Computed values

According to DFT-r2SCAN, Hf2Ni9Ta (space group P4/mmm, no. 123) has a formation energy from the elements of -0.36 eV atom⁻¹.
According to DFT-PBEsol, Zr2SiGeO8 (space group I-4m2) has a formation energy from the elements of -2.96 eV atom⁻¹.
At the BLYP level, Al3Au2Sc3Zn (space group Cm, no. 8) (remark: doubtful: it includes the strain energy of another functional's geometry) shows a formation energy from the elements of -0.65 eV atom⁻¹.
According to revPBE+D3, BNaO2 (space group R-3c, no. 167) has a formation energy from the elements of -2.24 eV atom⁻¹. Experiment gives it a formation enthalpy of -977 kJ/mol (298 K).